Calculated properties

Within HSE06, AlGa2K3O6 (C2/m) is found to have a unit-cell volume of 282.6 Å³ and a number of formula units Z of 2.

ordered Sn0.25Si0.75 (P-4m2) was studied in GFN1-xTB (tight binding), where its unit cell volume equals 96.37 Å³ and its number of atoms in the cell equals 4.

BrPTe (P3m1) was studied in LDA, where its unit cell volume (Z = 1) equals 74.62 Å³.

HfSeSi (P4/nmm) was studied in PET-MAD-S 1.6 (machine-learned potential), where its unit-cell volume equals 110.7 Å³ and its number of atoms in the cell equals 6.

Ag2AuIn (I-4m2) was studied in PET-OMat-S (machine-learned potential), where its unit cell volume equals 151.3 Å³, its number of atoms in the cell equals 8 and its volume per atom equals 18.91 Å³.

Within PBEsol, NiO8PtRu2 (Immm) is found to have a unit cell volume (Z = 2) of 243.7 Å³.

Within PBEsol, Ca2GeSiSr2 (Imma) is found to have a unit cell volume of 729.8 Å³, a number of formula units Z of 4 and a volume per atom of 30.41 Å³.

CuO6Zn5 (P3m1) was studied in MACE-MPA-0 (machine-learned potential), where its cell volume V equals 147.9 Å³ and its number of atoms in the cell equals 12.

Within r²SCAN, BaO8TeV2 (P2_1/c) is found to have a cell volume of 722.9 Å³ and a number of atoms in the cell of 48.

Within PBE, Bi2PdPtSc2 (R3m) is found to have a volume of the unit cell (hexagonal axes) of 420.7 Å³ and a number of atoms in the cell of 18.

NNbTi (P3m1) was studied in r²SCAN, where its unit cell volume (Z = 1) equals 38.86 Å³.

Within PET-OMat-S (machine-learned potential), orthorhombic AgCl2Cs is found to have a unit cell volume (Z = 4) of 504.5 Å³.

Within HSE06, As2Ga5Sb3 (I-4m2) is found to have a unit cell volume of 529.0 Å³ and a number of formula units Z of 2.

Within r²SCAN+U, monoclinic FePO4 (P21/c) is found to have a unit-cell volume (Z = 4) of 332.4 Å³ and a volume per atom of 13.85 Å³.

Within WC, I5Mg4P (P-62m) is found to have a volume of the conventional unit cell (Z = 1) of 343.4 Å³.

FeO (P4_2/mmc) was studied in PET-OMat-S (machine-learned potential) (remark: not the ground state), where its unit-cell volume (Z = 2) equals 51.11 Å³.

Within PBEsol, GaAl3P3As (Amm2) is found to have a cell volume V of 335.8 Å³ and a number of formula units Z of 2.

Within rev-vdW-DF2, BrClGe2O2Zn (P-1) is found to have a cell volume V (14 atoms) of 257.5 Å³ and a volume per atom of 18.39 Å³.

Within r²SCAN, In6O12SbZn (R-3) is found to have a volume of the unit cell (hexagonal axes) of 780.0 Å³, a number of formula units Z of 3 and a volume per atom of 13.00 Å³.

MgCl2 (Fm-3m) was studied in PET-OMAD-S (machine-learned potential), where its unit cell volume equals 247.9 Å³, its number of formula units Z equals 4 and its volume per atom equals 20.66 Å³.

Within r²SCAN+rVV10, BaNbS4Tl (Pnma) is found to have a unit cell volume (Z = 4) of 798.6 Å³ and a volume per atom of 28.52 Å³.

CrTa2V3 (R-3m) was studied in PBEsol, where its unit cell volume (hexagonal axes) equals 257.8 Å³ and its number of formula units Z equals 3.

GeO16Ti7 (P1) was studied in r²SCANh, where its volume of the unit cell (Z = 1) equals 252.0 Å³.

Within HSEsol+SOC, TaTi2 (Cmcm) is found to have a unit cell volume (Z = 4) of 205.3 Å³ and a volume per atom of 17.11 Å³.